Calculations on rhombohedral ordered Mg0.5Cd0.5Te (R3m) (temp. 300 K) with r²SCAN+rVV10 yield a median free path of the heat carriers of 96 nm, a thermal-conductivity-weighted median phonon group velocity of 1.7 km s⁻¹ and a median relaxation time of heat-carrying phonons of 52 ps.